DFT results

* Y3Si4 in Cmcm: DFT (r2SCAN) bare intraband plasma frequency ħω_p 3.17 eV, minimum unscreened ħω_p over polarizations 2.70 eV, lowest plasmon energy 15.47 eV, percentage of solar radiation absorbed by an opaque slab 46 %, daylight transmittance of a 10 nm film 24 %, spectral extent of optical hyperbolicity 0.00 eV
* Y-Au compound YAu$_3$ in Fm-3m, #225: DFT (r2SCAN) bare intraband plasma frequency ħω_p 6.44 eV, lowest plasmon energy 2.93 eV, optical transparency window width ΔE above the plasmon 0.00 eV, plasmonic figure of merit −ε′/ε″ at 633 nm 2.6, percentage of solar radiation absorbed by an opaque slab 24 %, daylight transmittance of a 10 nm film 52 %
* Ca3MgAg4 in P4/mmm: DFT (r2SCAN) bare intraband plasma frequency ħω_p 5.36 eV, lowest plasmon energy 7.90 eV, plasmonic figure of merit −ε′/ε″ at 633 nm 2.1, percentage of solar radiation absorbed by an opaque slab 21 %, daylight transmittance of a 10 nm film 49 %, spectral extent of optical hyperbolicity 0.00 eV
* Mg-Zr-Ga-Al compound MgZrGaAl in Pmmm, #47: DFT (r2SCAN) bare intraband plasma frequency ħω_p 5.15 eV, minimum unscreened ħω_p over polarizations 4.87 eV, lowest plasmon energy 15.09 eV, percentage of solar radiation absorbed by an opaque slab 45 %, daylight transmittance of a 10 nm film 20 %, spectral extent of optical hyperbolicity 0.00 eV
* Ca-Ag-Au-Al compound Ca$_2$Ag$_3$AuAl$_4$ in P-4m2, #115: DFT (r2SCAN) bare intraband plasma frequency ħω_p 5.66 eV, minimum unscreened ħω_p over polarizations 4.45 eV, lowest plasmon energy 9.78 eV, plasmonic figure of merit −ε′/ε″ at 633 nm 0.84, percentage of solar radiation absorbed by an opaque slab 26 %, daylight transmittance of a 10 nm film 32 %
* Y-Cu compound YCu$_4$ in I4/mmm, #139: DFT (r2SCAN) bare intraband plasma frequency ħω_p 5.98 eV, minimum unscreened ħω_p over polarizations 5.10 eV, lowest plasmon energy 11.64 eV, plasmonic figure of merit −ε′/ε″ at 633 nm 1.1, percentage of solar radiation absorbed by an opaque slab 32 %, daylight transmittance of a 10 nm film 46 %
* SrIr$_2$Ge$_2$ (strontium iridium germanide) in I4/mmm, #139: DFT (r2SCAN) bare intraband plasma frequency ħω_p 4.02 eV, minimum unscreened ħω_p over polarizations 3.43 eV, lowest plasmon energy 15.16 eV, percentage of solar radiation absorbed by an opaque slab 52 %, daylight transmittance of a 10 nm film 34 %, spectral extent of optical hyperbolicity 0.21 eV
* Ga-Al compound Ga$_8$Al$_3$ in C2/m, #12: DFT (r2SCAN) bare intraband plasma frequency ħω_p 11.38 eV, minimum unscreened ħω_p over polarizations 10.85 eV, lowest plasmon energy 14.20 eV, plasmonic figure of merit −ε′/ε″ at 633 nm 4.0, percentage of solar radiation absorbed by an opaque slab 6 %, daylight transmittance of a 10 nm film 8 %
* Co3NiSi4 in R3: DFT (r2SCAN) bare intraband plasma frequency ħω_p 3.19 eV, minimum unscreened ħω_p over polarizations 2.51 eV, lowest plasmon energy 22.08 eV, percentage of solar radiation absorbed by an opaque slab 55 %, daylight transmittance of a 10 nm film 25 %, spectral extent of optical hyperbolicity 0.01 eV
* Ca-Pt-Al compound Ca$_3$Pt$_3$Al$_8$ in C2/m, #12: DFT (r2SCAN) bare intraband plasma frequency ħω_p 3.61 eV, minimum unscreened ħω_p over polarizations 2.31 eV, lowest plasmon energy 14.79 eV, plasmonic figure of merit −ε′/ε″ at 633 nm 0.17, percentage of solar radiation absorbed by an opaque slab 39 %, daylight transmittance of a 10 nm film 23 %
* CaSn$_2$Se$_4$ (calcium tin selenide) in Cmcm, #63: r2SCAN+rVV10 bare intraband plasma frequency ħω_p 1.77 eV, minimum unscreened ħω_p over polarizations 0.91 eV, lowest plasmon energy 1.22 eV, optical transparency window width ΔE above the plasmon 0.00 eV, percentage of solar radiation absorbed by an opaque slab 65 %, daylight transmittance of a 10 nm film 49 %
* Mg-Zr-Al compound MgZr$_5$Al$_3$ in P6$_3$/mcm, #193: DFT (r2SCAN) bare intraband plasma frequency ħω_p 3.10 eV, minimum unscreened ħω_p over polarizations 2.26 eV, lowest plasmon energy 15.41 eV, percentage of solar radiation absorbed by an opaque slab 46 %, daylight transmittance of a 10 nm film 20 %, spectral extent of optical hyperbolicity 0.00 eV
* ScMnCoB$_2$ (scandium manganese cobalt boride) in I-4m2, #119: DFT (r2SCAN) bare intraband plasma frequency ħω_p 3.35 eV, minimum unscreened ħω_p over polarizations 2.44 eV, lowest plasmon energy 19.44 eV, percentage of solar radiation absorbed by an opaque slab 43 %, daylight transmittance of a 10 nm film 20 %, spectral extent of optical hyperbolicity 0.00 eV
* Sn in Fm-3m: DFT (r2SCAN) bare intraband plasma frequency ħω_p 11.29 eV, lowest plasmon energy 13.43 eV, interband threshold energy E$_{ib}$ 0.47 eV, plasmonic figure of merit −ε′/ε″ at 633 nm 0.77, percentage of solar radiation absorbed by an opaque slab 13 %, daylight transmittance of a 10 nm film 9 %
* Y-Zn compound YZn$_8$ in I4/mmm, #139: DFT (r2SCAN) bare intraband plasma frequency ħω_p 5.51 eV, minimum unscreened ħω_p over polarizations 4.73 eV, lowest plasmon energy 13.01 eV, plasmonic figure of merit −ε′/ε″ at 633 nm 0.87, percentage of solar radiation absorbed by an opaque slab 25 %, daylight transmittance of a 10 nm film 16 %
* Cs$_2$Ag$_2$Cl$_5$ (cesium silver chloride) in P4/mmm, #123: r2SCAN+rVV10 bare intraband plasma frequency ħω_p 2.31 eV, minimum unscreened ħω_p over polarizations 0.12 eV, lowest plasmon energy 1.50 eV, interband threshold energy E$_{ib}$ 0.38 eV, optical transparency window width ΔE above the plasmon 0.18 eV, percentage of solar radiation absorbed by an opaque slab 76 %
* V$_2$SrSbO$_8$ in C2/m, #12: r2SCAN+U bare intraband plasma frequency ħω_p 1.45 eV, minimum unscreened ħω_p over polarizations 0.48 eV, lowest plasmon energy 8.66 eV, interband threshold energy E$_{ib}$ 0.59 eV, percentage of solar radiation absorbed by an opaque slab 82 %, daylight transmittance of a 10 nm film 85 %
* Sr-Mg-Al compound Sr$_4$Mg$_3$Al$_5$ in P6$_3$/mmc, #194: DFT (r2SCAN) bare intraband plasma frequency ħω_p 2.90 eV, minimum unscreened ħω_p over polarizations 2.28 eV, lowest plasmon energy 11.20 eV, plasmonic figure of merit −ε′/ε″ at 633 nm 0.48, percentage of solar radiation absorbed by an opaque slab 34 %, daylight transmittance of a 10 nm film 25 %
* BaScSb (barium scandium antimonide) in I4/mmm, #139: r2SCAN+rVV10 bare intraband plasma frequency ħω_p 1.76 eV, minimum unscreened ħω_p over polarizations 0.76 eV, lowest plasmon energy 10.99 eV, percentage of solar radiation absorbed by an opaque slab 65 %, daylight transmittance of a 10 nm film 40 %, spectral extent of optical hyperbolicity 0.00 eV
* Mg-Pt-Cu compound Mg$_2$PtCu in P4/mmm, #123: DFT (r2SCAN) bare intraband plasma frequency ħω_p 7.13 eV, minimum unscreened ħω_p over polarizations 5.56 eV, lowest plasmon energy 11.56 eV, plasmonic figure of merit −ε′/ε″ at 633 nm 0.98, percentage of solar radiation absorbed by an opaque slab 24 %, daylight transmittance of a 10 nm film 29 %
* Zr$_3$S (zirconium sulfide) in Cmcm, #63: DFT (r2SCAN) bare intraband plasma frequency ħω_p 2.62 eV, minimum unscreened ħω_p over polarizations 2.41 eV, lowest plasmon energy 7.79 eV, percentage of solar radiation absorbed by an opaque slab 42 %, daylight transmittance of a 10 nm film 21 %, spectral extent of optical hyperbolicity 0.00 eV
* Co$_4$Be$_3$B (cobalt beryllium boride) in P4/mmm, #123: DFT (r2SCAN) bare intraband plasma frequency ħω_p 5.88 eV, minimum unscreened ħω_p over polarizations 3.93 eV, lowest plasmon energy 17.55 eV, percentage of solar radiation absorbed by an opaque slab 38 %, daylight transmittance of a 10 nm film 26 %, spectral extent of optical hyperbolicity 0.00 eV
* La2MgNi4Si3 in P-4m2: DFT (r2SCAN) bare intraband plasma frequency ħω_p 3.75 eV, minimum unscreened ħω_p over polarizations 2.59 eV, lowest plasmon energy 14.66 eV, plasmonic figure of merit −ε′/ε″ at 633 nm 0.00, percentage of solar radiation absorbed by an opaque slab 43 %, daylight transmittance of a 10 nm film 30 %
* In$_2$TiTa$_2$S$_6$ (indium titanium tantalum sulfide) in C2/m, #12: DFT (r2SCAN) bare intraband plasma frequency ħω_p 2.38 eV, minimum unscreened ħω_p over polarizations 1.62 eV, lowest plasmon energy 19.27 eV, percentage of solar radiation absorbed by an opaque slab 61 %, daylight transmittance of a 10 nm film 46 %, spectral extent of optical hyperbolicity 0.15 eV